DFT results

Compound, Symmetry, Method, Volume of the conventional unit cell [Å³], Number of formula units Z
Ga3P2Sb, I-4m2, WC, 272.0, 2